Computed values

tetragonal ZrV2C3 in I4/mmm by LDA => conventional cell volume 120.3 Å³, number of atoms in the cell 12
hexagonal Pt2In in P63/mmc by WC => unit cell volume 101.4 Å³, number of formula units Z 2, volume per atom 16.90 Å³
hexagonal Nd3Ga3Ge2O10S3 in P-62c by r2SCAN+rVV10 => cell volume V (42 atoms) 636.7 Å³
TiCoGe in P-62m by PET-OMat-S (machine-learned potential) => unit cell volume 123.9 Å³, number of atoms in the cell 9